Simulation summary

When Pb3Sn3S2Se4 (space group P-3m1) is calculated with rev-vdW-DF2, the unit cell volume is 339.4 Å³ and the number of atoms in the cell is 12.

We ran DFT (r2SCAN) on PuCd3 (space group Pm-3m) (remark: not the ground state) and found that its unit cell volume is 100.4 Å³ and its number of formula units Z is 1.

When NiAlPb (space group F-43m) is calculated with DFT (r2SCAN), the unit cell volume is 221.0 Å³, the number of formula units Z is 4 and the volume per atom is 18.41 Å³.

When Na4CdP2 (space group Cc) is calculated with r²SCAN+rVV10, the unit cell volume is 585.8 Å³ and the number of atoms in the cell is 28.

We ran DFT (r2SCAN) on In3AlP2Sb2 (space group Cmm2) and found that its unit cell volume is 459.1 Å³, its number of formula units Z is 2 and its volume per atom is 28.69 Å³.

When scotlandite (lead sulfite) is calculated with SevenNet-0 (machine-learned potential), the unit cell volume (10 atoms) is 155.3 Å³ and the volume per atom is 15.53 Å³.

We ran PET-OMAD-S (machine-learned potential) on TaVO5 (space group P2_1/m) and found that its unit cell volume (Z = 2) is 179.4 Å³.

We ran DFT (r2SCAN) on La3Rh4Ga2Si2 (space group Immm) and found that its unit cell volume (22 atoms) is 443.1 Å³ and its volume per atom is 20.14 Å³.

When In2GaAl3Se3S3 (space group P31m) is calculated with HSE06+D3, the unit cell volume (Z = 1) is 301.9 Å³.

When PbSiGe2 (space group Amm2) is calculated with DFT (r2SCAN), the unit cell volume is 417.7 Å³, the number of atoms in the cell is 16 and the volume per atom is 26.11 Å³.

We ran PET-OMAD-S (machine-learned potential) on Ta4Ru (space group I4/m) and found that its unit cell volume is 167.5 Å³ and its number of formula units Z is 2.

We ran DFT (r2SCAN) on Ba2CaRuSe6 (space group I4/m) and found that its unit cell volume is 553.3 Å³, its number of atoms in the cell is 20 and its volume per atom is 27.66 Å³.